formula & space group & case & theory & remark & result & lab value \\
\hline
Hg7TiMg8 & Pmm2 & - & DFT (r2SCAN) & - & density 8.42 g/cm³; energy above competing phases 47 meV/atom; cohesive energy 1.52 eV/atom; states at Fermi level 0.36 per eV per atom & - \\
AuCa4Sb3 & I-42d & - & DFT (r2SCAN) & - & density 5.23 g/cm³; energy above competing phases 48 meV/atom; cohesive energy 3.49 eV/atom; states at Fermi level 0.02 per eV per atom & - \\
Ca2FePdO6 & P21/c & - & r2SCAN+U & - & density 5.03 g/cm³ & - \\
Sr8NiFe6RhO24 & P4/mmm & - & DFT (r2SCAN) & - & density 5.79 g/cm³; energy above competing phases 13 meV/atom; cohesive energy 5.19 eV/atom; states at Fermi level 0.08 per eV per atom & - \\
TlSeS2 & P1 & - & vdW-DF3-opt2 & - & density 5.18 g/cm³; energy above competing phases 61 meV/atom & - \\
titanium-tantalum-tungsten-boron amorphous alloy (30 at.% Ti, 23 at.% Ta, 15 at.% W and 32 at.% B) & - & - & DFT (r2SCAN) & a learned potential made the glass & density 10.6 g/cm³ & - \\
Si3O4 & C222 & - & DFT (r2SCAN) & - & density 2.62 g/cm³; energy above competing phases 214 meV/atom; cohesive energy 6.00 eV/atom & - \\
FeAs2F13 & Pnma & - & r2SCAN+U+rVV10 & - & density 3.54 g/cm³; energy above competing phases -1 meV/atom & - \\
ordered Co2FeAl0.5Ga0.5 & P4/mmm & 1 + 1 superlattice & DFT-PBEsol & - & density 8.271 g/cm³; mean distance to the nearest neighbour 2.436 Å; lattice constant a 3.978 Å; lattice constant c 5.634 Å; mean distance from Al to its 8 nearest neighbours 2.435 Å; mean distance from Ga to its 8 nearest neighbours 2.439 Å & - \\
ordered Nb2Co3Si0.5Ge0.5 & P-6m2 & 2 + 2 superlattice & DFT (r2SCAN) & - & density 8.973 g/cm³; mean distance to the nearest neighbour 2.471 Å; lattice constant a 4.836 Å; lattice constant c 15.10 Å; mean distance from Si to its 6 nearest neighbours 2.340 Å; mean distance from Ge to its 6 nearest neighbours 2.396 Å & - \\
Au5Mo & P-62m & - & DFT (r2SCAN) & - & density 17.38 g/cm³; mean distance to the nearest neighbour 2.809 Å; lattice constant a 4.948 Å; lattice constant c 4.869 Å; mean distance from the Au site to its 12 nearest neighbours 2.902 Å & - \\
Pt4Co3Fe3 & P3m1 & - & DFT (r2SCAN) & - & density 14.03 g/cm³; mean distance to the nearest neighbour 2.550 Å; lattice constant a 2.678 Å; lattice constant c 21.43 Å; mean distance from the Pt site to its 12 nearest neighbours 2.737 Å & - \\
Fe8Al & R-3 & - & DFT (r2SCAN) & - & density 7.40 g/cm³; energy above competing phases 1 meV/atom; cohesive energy 4.64 eV/atom; states at Fermi level 0.50 per eV per atom & - \\
SnNi2Mg2 & P4/mbm & - & DFT (r2SCAN) & - & density 5.72 g/cm³; energy above competing phases 94 meV/atom; cohesive energy 3.32 eV/atom; states at Fermi level 0.53 per eV per atom & - \\
GaAgLi2 & F-43m & - & DFT (r2SCAN) & - & density 5.23 g/cm³; energy above competing phases 7 meV/atom; cohesive energy 2.50 eV/atom; states at Fermi level 0.30 per eV per atom & - \\
kesterite SnCdAg2S4 & - & - & r2SCAN+rVV10 & - & density 4.93 g/cm³; energy above competing phases 7 meV/atom; cohesive energy 3.37 eV/atom & SnCdAg2S4 (orthorhombic): density 4.9521 g/cm³ (X-ray density) \\
Al9AuPt8Ta8Hf & P31m & - & DFT (r2SCAN) & - & density 12.04 g/cm³; energy above competing phases 56 meV/atom; cohesive energy 6.35 eV/atom & - \\
Nb6TlTe8 & P-3 & - & DFT (r2SCAN) & - & density 7.91 g/cm³; energy above competing phases 4 meV/atom; cohesive energy 4.45 eV/atom; states at Fermi level 0.35 per eV per atom & - \\
Hg3Pd2 & I4/mmm & - & r2SCAN+rVV10 & - & density 14.80 g/cm³; cohesive energy 2.40 eV/atom; states at Fermi level 0.317 per eV per atom & - \\
a-(Hf0.91Te0.09)O2 & - & - & r2SCAN+rVV10 & a learned potential made the glass & density 8.95 g/cm³ & - \\
Y2Sc2O4(OH)2Se & P63/mmc & - & vdW-DF-cx & - & density 4.55 g/cm³; energy above competing phases 64 meV/atom & - \\
Sr3SiO & Pnma & - & DFT (r2SCAN) & - & density 3.98 g/cm³; energy above competing phases -19 meV/atom; cohesive energy 4.06 eV/atom & - \\
OsNi3MgLi3O8 & P2 & - & r2SCAN+U & - & density 6.08 g/cm³ & - \\
a-Zr-Al-Si-O (cation ratio Zr:Al:Si = 74:18:8) & - & - & r2SCAN+rVV10 & a learned potential made the glass & density 4.911 g/cm³; Young's modulus 141.240 GPa; mean coordination of the cations 5.966; mean bond length 2.065 Å; formation energy -3.524 eV/atom & - \\
Ba5La19Bi3S29 & P1 & - & DFT (r2SCAN) & - & density 5.53 g/cm³; energy above competing phases 49 meV/atom; cohesive energy 5.50 eV/atom & - \\
GdTe2 (gadolinium ditelluride) & P4/nmm & - & r2SCAN+rVV10 & - & density 7.80 g/cm³ & - \\
Sn4Cu3PdCa2 & P-4m2 & - & DFT (r2SCAN) & - & density 6.61 g/cm³ & - \\
Au2Sr3O4 & P21/c & - & DFT (r2SCAN) & - & density 7.28 g/cm³; energy above competing phases 45 meV/atom; cohesive energy 4.68 eV/atom & - \\
ordered ZnSe0.4Te0.6 & R3m & - & DFT (r2SCAN) & - & density 5.499 g/cm³; mean distance to the nearest neighbour 2.539 Å; lattice constant a 4.204 Å; lattice constant c 51.35 Å; mean distance from the Zn site to its 4 nearest neighbours 2.574 Å & - \\
Mn6V3C & I4/mmm & - & DFT (r2SCAN) & - & density 6.40 g/cm³; energy above competing phases 56 meV/atom; cohesive energy 4.28 eV/atom; states at Fermi level 0.50 per eV per atom & - \\
Be2HfMg3B26 & C2 & - & r2SCAN+rVV10 & - & density 3.43 g/cm³; energy above competing phases 96 meV/atom; cohesive energy 5.89 eV/atom & - \\
a-Hf-La-Al-O (cation ratio Hf:La:Al = 58:27:15) & - & - & r2SCAN+rVV10 & a learned potential made the glass & density 7.754 g/cm³; Young's modulus 126.892 GPa; mean coordination of the cations 6.284; mean bond length 2.198 Å; formation energy -3.688 eV/atom & - \\